r2SCAN meta-GGA predicts that YbHCl (P4/nmm, No. 129) has a rigidity modulus of 31.7 GPa, a Young's modulus of 78.3 GPa, a Poisson's ratio of 0.24, a crystal density of 7.17 g/cc, a bulk modulus of 46.5 GPa and a universal elastic anisotropy (A_U) of 1.5. In the lab, it shows a density of 6.875 g/cm³ (PbFCl type (matlockite), single crystal, X-ray density, single-crystal X-ray diffraction).